Calculated properties

Crystal & Space group & Method & Remark & Total spin moment [μB/formula unit] \\
\hline
Mg3Mo6As2Se6 & R-3 & r2SCAN & - & 0.00 \\
V2ZnSn2 & P3m1 & r2SCAN & the magnetic order is undecided & 0.78 \\